Simulation summary

Within GGA-PBEsol, F₆K₂NaU (space group Fm3̄m) is found to have a crystal density of 4.105 g/cm³, a mean NN distance of 2.435 Å, an a-axis lattice constant of 9.018 Å and a mean bond length between the F site and its 2 nearest neighbours of 2.255 Å.

Pt2Se3S (space group P-3m1) was studied in r2SCAN+rVV10, where its √⟨u_c²⟩ of Pt at 298 K equals 0.111 Å, its rms displacement of Pt perpendicular to c at 298 K equals 0.065 Å, its √⟨u_c²⟩ of Se at 298 K equals 0.110 Å, its rms displacement of Se perpendicular to c at 298 K equals 0.080 Å, its √⟨u_c²⟩ of S at 298 K equals 0.113 Å and its rms displacement of S perpendicular to c at 298 K equals 0.080 Å.